First-principles data

Compound  Space group  System  Functional  Result
yttrium zirconium carbide (YZrC2)  P4/mmm, No. 123  with the lattice vectors of YZrN2  r2SCAN+D3(BJ)  ρ0λ within the basal plane 9.261 10⁻¹⁶ Ω m²; out-of-plane (c-axis) ρλ product 9.335 10⁻¹⁶ Ω m²
rock-salt ZrN  Fm-3m  -3% biaxial strain in the (111) plane  LDA  ρ0λ within the basal plane 6.795 10⁻¹⁶ Ω m²; out-of-plane (c-axis) ρλ product 6.815 10⁻¹⁶ Ω m²; strain energy Es 30.84 meV per atom; mean in-plane stress σ∥ (positive = tensile) -15.11 GPa
barium copper arsenide (BaCuAs2)  R-3m, No. 166  with the lattice vectors of BaRhAs2  r²SCAN  ρ0λ within the basal plane 11.05 10⁻¹⁶ Ω m²; out-of-plane (c-axis) ρλ product 25.61 10⁻¹⁶ Ω m²
CuPd intermetallic  P3m1, No. 156  -  r²SCAN  ρ0λ within the basal plane 6.725 10⁻¹⁶ Ω m²; out-of-plane (c-axis) ρλ product 14.01 10⁻¹⁶ Ω m²